DFT results

We ran DFT-HSE06 on columbite-(Mn) (MnNb2O6) and found that its computed minimum vertical gap between the valence and conduction bands is 3.67 eV. We ran DFT-HSE06 on Cs2 K1 Li1 Te2 (Ibam) and found that its computed minimum vertical gap between the valence and conduction bands is 3.05 eV, its computed band gap including spin-orbit coupling is 2.72 eV and its computed minimum direct band gap with spin-orbit coupling is 2.81 eV.